First-principles data

According to a photodiode's simulation (drift-diffusion, with HSE06's gap and carriers and r2SCAN's spectrum), Si11As4 (C2/m) has a bandwidth (BW) as a photodiode of 59.62 GHz, a η × f_3dB of 10.00 GHz, a photodiode saturation current density of 20094.6 A/cm² and a QE at 850 nm of 17 %.
At the r2SCAN level, InK6O4 (P63mc) shows a reflectivity (450 nm) of 4 %, a reflectivity (550 nm) of 4 %, a reflectivity (633 nm) of 1 % and a reflectivity (650 nm) of 1 %.
At the r2SCAN+SOC level, conduction-band electrons in aluminum antimonate (Cmmm) shows a 900 K Seebeck coefficient when doped to 1e+18 carriers per cubic centimeter of -492 μV/K, a 900 K Seebeck coefficient when doped to 1e+19 carriers per cubic centimeter of -297 μV/K and a 900 K Seebeck coefficient when doped to 1e+20 carriers per cubic centimeter of -125 μV/K.
According to r2SCAN, Ag3PdLa3 (Imm2) has a zz component of the Pd electric-field-gradient tensor in its principal axis system of -10.8 ×10²¹ V/m², an EFG asymmetry (Pd) of 0.93, a magnitude of e²qQ/h at the Pd site of 172 MHz and a highest nuclear quadrupole resonance frequency of palladium of 46.1 MHz.
At the r2SCAN+rVV10 level, TlLi2CsCl6 (Cm) shows a mean net atomic charge of Cs from Bader analysis of 0.88 e, a mean net atomic charge of Li from Bader analysis of 0.91 e, a mean net atomic charge of Tl from Bader analysis of 1.40 e and a mean net atomic charge of Cl from Bader analysis of -0.68 e.
At the r2SCAN level, Cu2RhSc (P4/mmm) shows a bulk modulus B of 151 GPa.
According to r2SCAN, ErS2 (P21/c) (at 600 K) has a lattice thermal conductivity along the a axis within a single 100 nm grain of 1.1 W/m-K, a lattice contribution to the thermal conductivity along b within one grain of size 100 nm of 1.2 W/m-K and a c-axis κph within one 100 nm crystallite of 1.2 W/m-K.
At the r2SCAN+SOC level, BaLiSb (P63/mmc) (remark: The undoped crystal's own electrons and holes change the coefficient by 10 μV/K or more up to 10¹⁸ per cm³ at 900 K, and the second set's often at heavier doping and lower temperature too. Those values hang on the gap, and on giving electrons and holes the same relaxation time. r2SCAN usually makes a gap too narrow. HSE06 gives these bands a gap of 1.04 eV) shows a ratio of electrical conductivity to relaxation time at 600 K without doping of 0.0012 ×10¹⁸ per Ω m s and a ratio of electrical conductivity to relaxation time at 900 K without doping of 0.039 ×10¹⁸ per Ω m s.
In experiments on Ti (hexagonal), the band gap is 0 eV (a metal, no gap). According to r2SCAN, Ti (Fmmm) has a calculated energy band gap of 0.00 eV.
At the r2SCAN level, Mn4ZrMg (F-43m) shows a mean net atomic charge of Mg from Bader analysis of 1.53 e, a mean net atomic charge of Zr from Bader analysis of 1.07 e and a mean net atomic charge of Mn from Bader analysis of -0.65 e.
According to r2SCAN, AlIn2Sr8 (Immm) has a reflectivity (450 nm) of 46 %, a reflectivity (550 nm) of 52 %, a reflectivity (633 nm) of 53 % and a reflectivity (650 nm) of 54 %.
At the r2SCAN level, Cd2Rh2Na2B (I4/mmm) shows a theoretical density of 5.90 g/cm3, a signed distance to the hull of all other phases (positive above) of 62 meV per atom, an atomisation energy per atom of 3.23 eV atom⁻¹ and a density of states at the Fermi level of 0.21 per eV per atom.